Simulation summary

1. Ga₂AgZr in P4/mmm, at 6 GPa: DFT-r2SCAN change in volume -4.644 %
2. Zn₂MgS₃ in I-4m2, at 1 GPa: DFT-r2SCAN change in volume -1.324 %
3. In₂Te in R-3m, at 6 GPa: DFT-r2SCAN change in volume -13.86 %
4. InAu₃Ni in I4mm, at 5 GPa: DFT-r2SCAN change in volume -3.359 %